Calculated properties

Cs$_2$LiSb$_2$Y (space group No. 137) | r2SCAN | unit cell volume (Z = 2) 468.6 Å³
CLi (space group No. 71) | PBEsol | unit cell volume (Z = 4) 91.16 Å³
Li$_2$Sr (space group No. 227) | r2SCAN | unit cell volume 799.3 Å³ | number of formula units Z 8
YbTe (space group Fm-3m) | LDA | unit cell volume 224.0 Å³ | number of formula units Z 4 | volume per atom 28.00 Å³
AsLaZr (space group No. 139) | r2SCAN | unit cell volume 299.4 Å³ | number of atoms in the cell 12 | volume per atom 24.95 Å³
PbSeTe$_4$Zn$_4$ (space group No. 139) | PET-MAD-S 1.6 (machine-learned potential) | unit cell volume (Z = 2) 497.1 Å³
MnTe$_2$Zn (space group No. 160) | MACE-MPA-0 (machine-learned potential) (remark: not the ground state) | unit cell volume (hexagonal axes, Z = 3) 376.8 Å³
H4NF (space group P-43m) | SevenNet-0 (machine-learned potential) | unit cell volume (Z = 1) 36.71 Å³
CaLaCu2Si4 (space group Amm2) | N12 | unit cell volume (Z = 2) 275.1 Å³
GaInSe$_2$ (space group No. 186) | LDA | unit cell volume 204.5 Å³ | number of formula units Z 2 | volume per atom 25.57 Å³
AsIn$_2$P (space group No. 29) | PET-OMat-S (machine-learned potential) | unit cell volume 407.9 Å³ | number of formula units Z 4
BiRh$_3$Sc$_2$ (space group No. 123) | r2SCAN+rVV10 | unit cell volume (Z = 1) 104.5 Å³ | volume per atom 17.41 Å³